First-principles data

Hf4AlC2Se (P-6m2, no. 187) | r2SCAN | formation energy -1.08 eV/atom
Ti4Ru3Ag (Pmmm, no. 47) | PBEsol | formation energy -0.49 eV/atom
Ni3MoO6 (R3) | r2SCAN+U | formation energy -1.47 eV/atom
Y4SnSbS2 (P2/m, no. 10) | PET-OMAD-S (machine-learned potential) | formation energy -1.54 eV/atom